Calculations on ScAgAuZn (F-43m, #216) with DFT-r2SCAN yield an average Bader charge of Sc of 1.63 e, an average Bader charge of Ag of -0.57 e, an average Bader charge of Au of -1.28 e and an average Bader charge of Zn of 0.21 e.
With DFT-r2SCAN, we obtain for SrCuMnSe3 (P21/m) an average Bader charge of Sr of 1.51 e, an average Bader charge of Cu of 0.34 e, an average Bader charge of Mn of 1.22 e and an average Bader charge of Se of -1.02 e.